Simulation summary

- C34H22S4 [C2/m], at 0.5 GPa: rVV10 (remark: doubtful) electron band mass 1.69 mₑ
- iron(IV) fluoride [Fdd2, No. 43]: r²SCAN+U energy by which FM order is favored over the best competing order -10 meV per magnetic atom
- ordered Ba₀.₅Sr₀.₅MgSi [P4mm, No. 99], at 300 kelvin: r2SCAN meta-GGA (remark: metallic, and in good metals electrons carry most of the heat; the lattice part leaves out scattering by electrons, so may be too high) κph ∥ a 4.2 W/(m·K), phonon thermal conductivity along b 4.2 W/(m·K), κph ∥ c 2.4 W/(m·K)
- thallous iodide [Fm3̄m, No. 225]: r²SCAN+rVV10 density 6.55 g/cm3, energy above the convex hull of competing phases 20 meV per atom, atomization energy per atom 2.61 eV per atom; vs measured: TlI (Cmcm): density = 7.1 g/cm³ (298 K), cohesive energy = 425 kJ/mol (heats of formation)
- In₅GaP₄As₂ [P1, No. 1]: DFT (PBEsol) electron band mass 0.03 mₑ
- hoernesite (Mg₃(AsO₄)₂·8H₂O): r²SCAN+rVV10 shifted to the HSE06 gap E_onset (direct absorption, α = 1/μm) 6.54 eV, computed absorption threshold measured from the band-gap energy 0.19 eV, E_onset (direct absorption, α = 10/μm) 7.28 eV, 589 nm absorption coefficient due to k-conserving transitions 0.00 per μm, theoretical maximum power conversion efficiency of a 0.5 μm thick solar cell from direct absorption 0.0 %
- Sr₄In₃AuN₄ [I4mm, No. 107], -0.75% equibiaxial strain in (001): r2SCAN meta-GGA lattice parameter a 5.334 Å, c 16.81 Å, density 6.585 g/cm3, mean nearest-neighbour (NN) spacing 2.254 Å, minimum first-shell distance around Au 2.109 Å, distance from Au to its farthest first-shell neighbor 2.109 Å
- BaPdPbSi₂ [I4mm, No. 107]: DFT (PBEsol) min. optical phonon freq. at Γ (imag. as negative) 62.60 cm⁻¹
- Zr₃Ni₂AuZn₃ [P6̄2m, No. 189]: r2SCAN meta-GGA ρλ along the worst axis 28.2 ×10⁻¹⁶ Ω m²
- ScPt₆Cd [P4/mmm, No. 123]: optB88-vdW (remark: doubtful: it includes the strain energy of another functional's geometry) ΔHf -0.64 eV per atom
- Cu₂MgO₄ [I4₁/a, No. 88], Cu vacancy (V(Cu)): HSE06 hybrid DFT (2+/+) CTL above the VBM 1.03 eV, (2+/+) CTL below the CBM 1.09 eV, (+/0) CTL above the VBM 1.32 eV, donor ionization energy (+/0) 0.80 eV
- Ag₂SiSe₃ [Cmc2₁, No. 36]: DFT (PBEsol) (remark: doubtful) average ε∞ 9.633, polarization-averaged long-wavelength refractive index 3.104
- CsTl2In3I6 [C2/m]: r²SCAN+rVV10 n(Cs 5p) per atom summed over filled states 6.0, occupied Cs 5p band center relative to the valence band maximum -8.47 eV, n(Tl 6s) per atom summed over filled states 1.9, occupied Tl 6s band center relative to the valence band maximum -4.90 eV, n(Tl 6p) per atom summed over filled states 1.0, n(In 5s) per atom summed over filled states 1.9
- ordered Mg₀.₄Cd₀.₂Zn₀.₄S [I4̄m2, No. 119], at 300 kelvin: r2SCAN meta-GGA lattice thermal conductivity 9.4 W/(m·K), lattice contribution to thermal conductivity in the isotopically pure limit 9.7 W/(m·K), κ_lat (grain size 100 nm) 4.7 W/(m·K), phonon thermal diffusivity 5.5 mm²/s, CV 1.70 MJ/(m³ K), heat-capacity-weighted anharmonic phonon linewidth as a percentage of frequency 1.4
- InSn₂Sb [I4̄2d, No. 122]: r²SCAN+rVV10 λ_dip (reflectance) 690 nm, dip reflectivity R_dip 42 %
- Be2Ge2As3P [C2], at 600 K: r2SCAN meta-GGA median MFP of heat-carrying phonons 130 nm, median speed of heat-carrying phonons 3.0 km/s, median lifetime of heat-carrying phonons 38 ps
- Fm3̄m YH₂(111) on Fm3̄m CaF₂(111), lattice match 2: r²SCAN+rVV10 (remark: this method failed a lab check: work of separation) separation work 0.533 J/m2
- KTlAg2I4 [I222]: r²SCAN+rVV10 average Bader volume per K atom 22.6 Å³, average Bader volume per Tl atom 32.9 Å³, average Bader volume per Ag atom 25.1 Å³, average Bader volume per I atom 46.2 Å³
- Na₂NiSi₄O₁₀ [P1̄, No. 2]: r²SCAN+U n(Ni 3d) per atom summed over filled states 8.2, occupied Ni 3d band center relative to the valence band maximum -2.24 eV, n(Si 3p) per atom summed over filled states 0.9, occupied Si 3p band center relative to the valence band maximum -5.37 eV, n(O 2p) per atom summed over filled states 5.2, occupied O 2p band center relative to the valence band maximum -3.47 eV
- LN-type zinc metatitanate, antisite Zn on the Ti sublattice (Zn(Ti)): r²SCAN with HSE06 band edges number of unpaired electrons in the +1 charge state 1, number of unpaired electrons in the 0 charge state 0.00, number of unpaired electrons in the -1 charge state 1, number of unpaired electrons in the -2 charge state 0.00
- P3̄m1 MgCl₂(0001)/Pn3̄m Cu₂O(111) interface: r²SCAN+rVV10 with HSE06 band edges valence band step from Cu₂O to MgCl₂ -3.75 eV, conduction band step from Cu₂O to MgCl₂ 1.30 eV
- La₃Ni₂Sn₄ [C2/m, No. 12]: r2SCAN meta-GGA (remark: metallic, and in good metals electrons carry most of the heat) Pugh's ratio B/G 2.32, compressional wave velocity 3.91 km/s, vt 2.05 km/s, vm 2.29 km/s, Debye temperature 232 K, minimum lattice thermal conductivity 0.52 W/(m·K)
- chromium thiochloride [Pmmn, No. 59]: rev-vdW-DF2+SOC magnetic moment 1.00 μB/atom
- ScPt2Au [P4/mmm]: PET-OMAD-S (machine-learned potential) ΔHf -0.94 eV per atom